Computed values

CsMnScCl6 in P312, #149
functional: r2SCAN+U+rVV10 shifted to the HSE06 gap
ordinary index n_o at 589 nm (E ⊥ c): 1.70
RI at 589 nm (along c): 1.69

CsKFeBr4 in P-1, #2
functional: HSE
calculated direct gap E_g^dir: 3.56 eV

Y4N2Te2Se in C2/m, #12, CB electrons
functional: HSE06+SOC
absolute Seebeck coefficient S(T = 900 K) at doping level N = 1e+18 cm⁻³: -574 uV/K
absolute Seebeck coefficient S(T = 900 K) at doping level N = 1e+19 cm⁻³: -469 uV/K
absolute Seebeck coefficient S(T = 900 K) at doping level N = 1e+20 cm⁻³: -273 uV/K
absolute Seebeck coefficient S(T = 900 K) at doping level N = 1e+21 cm⁻³: -75 uV/K

La2AlSe in Cmcm, #63
functional: r2SCAN+rVV10
real part of the dielectric constant at a wavelength of 633 nm: 0.19
Im(ε) at 633 nm: 11

CaTaO2N in Pmc2_1, #26, CB electrons
functional: HSE06+SOC
absolute Seebeck coefficient S(T = 300 K) at doping level N = 1e+18 cm⁻³: -454 uV/K
absolute Seebeck coefficient S(T = 300 K) at doping level N = 1e+19 cm⁻³: -261 uV/K
absolute Seebeck coefficient S(T = 300 K) at doping level N = 1e+20 cm⁻³: -112 uV/K
absolute Seebeck coefficient S(T = 300 K) at doping level N = 1e+21 cm⁻³: -69 uV/K

Ba2NiCuN in P4/mmm, #123
functional: r²SCAN
interband ε_2 averaged over 800–2500 nm: 17

FeBON in P4/nmm
functional: r²SCAN
EFG tensor eigenvalue V_zz for Fe: -6.06 ×10²¹ V/m²
EFG asymmetry parameter η at the Fe site: 0.00
EFG tensor eigenvalue V_zz for B: -1.66 ×10²¹ V/m²
EFG asymmetry parameter η at the B site: 0.00
B NQCC (absolute value): 1.63 MHz
highest nuclear quadrupole resonance frequency of boron: 0.815 MHz

SrLa2Fe3O9 in P2_1/c, #14
functional: HSE
calculated band gap: 0.0 eV